Simulation summary

- AuCa₂In₇ (space group #115): r²SCAN electronic density of states N(EF) with SO coupling 0.20 per eV per atom
- La₂OSc₂Sn₂ (space group #139): r²SCAN electronic density of states N(EF) with SO coupling 0.31 per eV per atom
- Ta2Nb5W (space group I4/mmm): r²SCAN electronic density of states N(EF) with SO coupling 1.21 per eV per atom, SOC-corrected cohesive energy 6.81 eV atom⁻¹
- CsNp2F8 (space group C2/m): r²SCAN electronic density of states N(EF) with SO coupling 0.86 per eV per atom
- Bi₂Mg₂Pd (space group #72): r²SCAN electronic density of states N(EF) with SO coupling 0.47 per eV per atom
- Ge₂RhRuYb (space group #119): r²SCAN electronic density of states N(EF) with SO coupling 1.32 per eV per atom
- AuCaGeZn₂ (space group #107): r²SCAN electronic density of states N(EF) with SO coupling 0.29 per eV per atom
- Ba3CuAu2 (space group Pnma): r²SCAN electronic density of states N(EF) with SO coupling 0.68 per eV per atom
- ordered RuSn₀.₅Si₀.₅ (space group #123): r²SCAN electronic density of states N(EF) with SO coupling 0.28 per eV per atom
- AgIrLa₂ (space group #11): r²SCAN electronic density of states N(EF) with SO coupling 0.63 per eV per atom
- Ag₂BaBiSb (space group #129): r2SCAN+rVV10 electronic density of states N(EF) with SO coupling 0.32 per eV per atom
- Ti2Ta4C3As3 (space group C2/c): r²SCAN electronic density of states N(EF) with SO coupling 0.22 per eV per atom